DFT results

Within r2SCAN+rVV10 shifted to the HSE06 gap, orthorhombic CsMnSbS3 [Cmcm] is found to have a calculated absorption edge offset above Eg of 0.10 eV, a threshold energy for direct absorption of 10 per micrometer of 1.11 eV, an absorption coefficient at 589 nm from direct transitions of 1.5 per μm and an ideal solar cell efficiency η (thickness L = 0.5 μm, direct absorption) of 26.7 %.

trigonal La6Ge2RuS14 [P3] was studied in r2SCAN shifted to the HSE06 gap, where its calculated absorption edge offset above Eg equals 0.04 eV, its threshold energy for direct absorption of 10 per micrometer equals 3.42 eV, its absorption coefficient at 589 nm from direct transitions equals 0.00 per μm and its ideal solar cell efficiency η (thickness L = 0.5 μm, direct absorption) equals 14.9 %.